Compound	Space group	Functional	Result
Al2 As2 In1 Sb1	Cm	r²SCAN+SOC	unit cell volume (24 atoms) 641.1 Å³
WMo3S8	P-6m2	rev-vdW-DF2	unit cell volume 214.5 Å³; number of formula units Z 1
LiCuCl2	R-3m	MACE-MPA-0 (machine-learned potential)	unit cell volume (hexagonal axes, 12 atoms) 207.4 Å³; volume per atom 17.28 Å³
Ba2BiSbO6	C2/m	LAK	unit cell volume (20 atoms) 321.4 Å³; volume per atom 16.07 Å³
NiS2O5	C2/c	PBE+U	unit cell volume (32 atoms) 414.1 Å³
epsilon-Ag₃Sn	Pmmn	PBEsol	unit cell volume 145.2 Å³; number of formula units Z 2
CsOsF6	R-3m	LDA	unit cell volume (hexagonal axes) 392.9 Å³; number of atoms in the cell 24
L21 Co₂MnSn	-	PBE+D3	unit cell volume 208.2 Å³; number of atoms in the cell 16
C4H8N10S8	P-1	r²SCAN+D3(BJ)	unit cell volume 404.8 Å³; number of atoms in the cell 30
Al2 B1 Co2 La1	P4/mmm	HSE06	unit cell volume (6 atoms) 91.37 Å³
C3 Hf8 N3 S2	P3̄m1	r2SCAN	unit cell volume (16 atoms) 212.6 Å³
Al2 Au1 Cu1 Se4	I4̄	HSE06	unit cell volume (16 atoms) 368.6 Å³; volume per atom 23.04 Å³
O6 Ru1 Zr2	Pca2₁	r2SCAN	unit cell volume (72 atoms) 823.0 Å³; volume per atom 11.43 Å³
Pd1 Ta3	Cmmm	r2SCAN	unit cell volume (8 atoms) 136.7 Å³
Ba1 Cu2 Ni1	R3m	PET-OMat-S (machine-learned potential)	unit cell volume (hexagonal axes, Z = 3) 252.4 Å³
Be3 Mg3 Se5 Te1	P3m1	TM	unit cell volume (Z = 1) 266.0 Å³
C8H10INO	P-1	HSE06+D3	unit cell volume 441.9 Å³; number of atoms in the cell 42
WCo10B3	Fm-3m	r2SCAN	unit cell volume (Z = 8) 1112 Å³
MoSe	P63/m	r²SCAN+rVV10	unit cell volume (12 atoms) 272.9 Å³
As2 O7 Zn2	C2/m	PET-MAD-S 1.6 (machine-learned potential)	unit cell volume (22 atoms) 260.6 Å³; volume per atom 11.85 Å³
Ba1 N3 Th2	P3̄m1	PBE	unit cell volume 115.1 Å³; number of atoms in the cell 6; volume per atom 19.19 Å³
Au1 Mo1 Nb2	Fm3̄m	r²SCAN+SOC	unit cell volume 276.1 Å³; number of atoms in the cell 16
Ge1 O1	Cmc2₁	rVV10	unit cell volume (16 atoms) 249.7 Å³; volume per atom 15.61 Å³
Cu1 La1 Pt1	Pnma	r2SCAN	unit cell volume 248.5 Å³; number of atoms in the cell 12